SrLaGa4 (P6/mmm) by r2SCAN -> R(450 nm) 45 %, R(550 nm) 43 %, R(633 nm) 46 %, R(650 nm) 48 %
HgBiSb (C2/m) by r2SCAN+rVV10 -> R(450 nm) 85 %, R(550 nm) 90 %, R(633 nm) 91 %, R(650 nm) 91 %
Hf2MnB2 (P4/mbm) by r2SCAN -> R(450 nm) 55 %, R(550 nm) 50 %, R(633 nm) 47 %, R(650 nm) 47 %
CaCrNiP2 (I-4m2) by r2SCAN -> R(450 nm) 38 %, R(550 nm) 44 %, R(633 nm) 43 %, R(650 nm) 44 %